DFT results

crystal	space group	theory	shear modulus of elasticity [GPa]	modulus of elasticity in tension [GPa]	ν	D_calc [g/cm^3]	bulk modulus of elasticity [GPa]	universal elastic anisotropy index
Ca2MgZn4Ge3	P-4m2	r²SCAN	43.7	107	0.22	5.03	64.4	0.08